Computed values

According to r2SCAN+U, orthorhombic Sr2La2Cu3FeO10 (#55) has a bulk modulus B_0 of 143 GPa.